Simulation summary

rhombohedral calcium stannate (R-3, no. 148) (temperature: 300, grain: 20, mass of: Ca, mass: 24.3) was studied in Boltzmann equation in r2SCAN+rVV10, with Ca's mass set to 24.3, where its off-diagonal share of the phonon thermal conductivity at 300 K from r2SCAN Boltzmann transport with one atomic species assigned a different mass equals 2.33 %, its four-phonon scattering fraction for heat-carrying modes at 300 K from the Boltzmann transport equation with r2SCAN and an altered atomic mass for one element equals 3.1 %, its phonon mean free path at 50% cumulative lattice thermal conductivity at 300 K (BTE, r2SCAN, one element's mass changed) equals 83.0 nm, its lattice thermal conductivity along the a axis at 300 K from the Boltzmann transport equation in r2SCAN with the atomic mass of one element changed equals 15.24 W m⁻¹ K⁻¹, its κ_L along b at 300 K (r2SCAN, phonon BTE, modified mass for one element) equals 15.24 W m⁻¹ K⁻¹ and its c-axis lattice thermal conductivity at 300 K from the Boltzmann transport equation in r2SCAN with the atomic mass of one element altered equals 10.65 W m⁻¹ K⁻¹.

tetragonal LiCuO (I4/mmm, no. 139) (temperature: 300, mass of: Li, mass: 23.0) was studied in Boltzmann equation in r2SCAN, with Li's mass set to 23, where its off-diagonal share of the phonon thermal conductivity at 300 K from r2SCAN Boltzmann transport with one atomic species assigned a different mass equals 4.60 %, its four-phonon scattering fraction for heat-carrying modes at 300 K from the Boltzmann transport equation with r2SCAN and an altered atomic mass for one element equals 14.5 %, its phonon mean free path at 50% cumulative lattice thermal conductivity at 300 K (BTE, r2SCAN, one element's mass changed) equals 32.2 nm, its lattice thermal conductivity along the a axis at 300 K from the Boltzmann transport equation in r2SCAN with the atomic mass of one element changed equals 6.11 W m⁻¹ K⁻¹, its κ_L along b at 300 K (r2SCAN, phonon BTE, modified mass for one element) equals 6.11 W m⁻¹ K⁻¹ and its c-axis lattice thermal conductivity at 300 K from the Boltzmann transport equation in r2SCAN with the atomic mass of one element altered equals 6.25 W m⁻¹ K⁻¹.